Computed values

When cubic YHf3Ir2 in #227 is calculated with r²SCAN, the total spin moment is 0.00 μB/formula unit. When Ba2FeCoO6 in Fm-3m is calculated with r²SCAN (remark: another spin order may be lower), the net magnetic moment is 6.88 μB per formula unit. When monoclinic Fe8Co2Ga in #12 is calculated with r²SCAN, the total spin moment per formula unit is 24.35 μB. We ran r²SCAN on CrMoFe2As4 in Pm (remark: another spin order may be lower) and found that its magnetic moment per formula unit is 7.40 μB. When monoclinic RhIrO4 in #14 is calculated with r²SCAN, the net magnetic moment is 0.00 μB/formula unit. We ran PBEsol on rhombohedral Co5In2Ni in #160 (remark: another spin order may be lower) and found that its net magnetic moment is 8.31 μB/formula unit. We ran PBE+U on CsLaVO4 in P4/nmm and found that its net magnetic moment is 0.00 μB per formula unit. We ran r²SCAN on hexagonal VOs3Rh2 in #189 and found that its total spin moment is 0.00 μB/formula unit. When hexagonal lithium sulfide in #194 is calculated with r²SCAN+D4, the net moment per formula unit is 0.00 μB. We ran vdW-DF3-opt2 on Ba3Al2C3 in P-62m and found that its magnetic moment per formula unit is 0.00 μB. We ran r²SCAN on LiGa2TaO6 in R3 and found that its magnetic moment per formula unit is 0.00 μB. We ran PBEsol on cubic BaTl2Bi in #225 and found that its magnetic moment is 0.00 μB/formula unit. We ran r²SCAN on orthorhombic NaGd2CuS4 in #63 and found that its magnetic moment is 0.00 μB/formula unit. We ran r²SCAN on tetragonal K3Sb2 in #127 and found that its magnetic moment per formula unit is 0.38 μB. We ran HSE06 on KNaGeO3 in Pna21 and found that its total magnetic moment is 0.00 μB per formula unit. We ran r²SCAN0 on cubic Ba2TbSbO6 in #225 (remark: other calculations of this phase find no net moment) and found that its total spin moment is 6.0 μB per formula unit. We ran r²SCAN on tetragonal Ni6SiTe2 in #107 (remark: the magnetic order is undecided) and found that its total magnetic moment is 0.22 μB per formula unit. We ran r²SCAN on orthorhombic ZrPdAl2 in #63 and found that its net moment per formula unit is 0.00 μB. When hexagonal Pr2Ni17 in #194 is calculated with r²SCAN (remark: 4f moments left out), the magnetic moment per formula unit is 9.01 μB. When chalcopyrite zinc silicon arsenide is calculated with HSE06, the total spin moment is 0.00 μB/formula unit. We ran r²SCAN on monoclinic Sr3LuScO6 in #5 and found that its magnetic moment is 0.00 μB/formula unit. We ran r²SCAN+U on monoclinic Ca2CuWO6 in #14 and found that its total magnetic moment is 0.00 μB/formula unit. When tetragonal Mn2Ir3Ni3 in #99 is calculated with r²SCAN (remark: another spin order may be lower), the net magnetic moment is 7.71 μB per formula unit. When NaSn2P2 in R-3m is calculated with rev-vdW-DF2, the total spin moment per formula unit is 0.00 μB.